We ran r2SCAN+U, scaled to measurement on MgSbF$_5$ (space group P2$_1$/c) and found that its photoluminescence (PL) emission energy of divalent manganese from r2SCAN with a Hubbard U correction is 2.11 eV.

When MgCd$_2$SeS$_2$ (space group Cc) is calculated with r2SCAN+U, scaled to measurement, the photoluminescence (PL) emission energy of divalent manganese from r2SCAN with a Hubbard U correction is 2.25 eV.

When the magnesium zinc sulfide MgZn$_2$S$_3$ (space group Cmc2$_1$) is calculated with r2SCAN+U, scaled to measurement, the photoluminescence (PL) emission energy of divalent manganese from r2SCAN with a Hubbard U correction is 2.33 eV.

When CaCdZn2F8 (space group I-4) is calculated with r2SCAN+U, scaled to measurement, the photoluminescence (PL) emission energy of divalent manganese from r2SCAN with a Hubbard U correction is 2.16 eV.

When colquiriite-type LiCaGaF$_6$ is calculated with r2SCAN+U, scaled to measurement, the photoluminescence (PL) emission energy of divalent manganese from r2SCAN with a Hubbard U correction is 2.36 eV.